Task: estimate the r2SCAN+rVV10 result for Sc6Sb5Te (space group C2/m).
Answer: small-sphere absorption in water over the 400–700 nm range 12 μm²/μm³ and small-sphere absorption in water over the 700–1350 nm range 5.2 μm²/μm³

Q: What does r2SCAN shifted to the HSE06 gap give for Ba2Cu2AlF11 (space group P32)?
A: The ordinary refractive index at 589 nm is 1.50 and the real part of the refractive index for E ∥ c at 589 nm is 1.49.

Q: What does r2SCAN+rVV10 with HSE06 band edges give for F-43m BeS(110) on P63mc CdSe(11-20)?
A: The valence band lineup (film measured from the substrate) is -0.790 eV and the conduction band lineup (film measured from the substrate) is 1.83 eV.

Task: estimate the DFT (r2SCAN) result for YSc2Mg9 (space group R-3m).
Answer: shear elastic modulus 29.2 GPa, modulus of elasticity 72.0 GPa, Poisson coefficient 0.23, ρ 2.28 g/cm^3, bulk modulus 44.7 GPa and A^U 0.05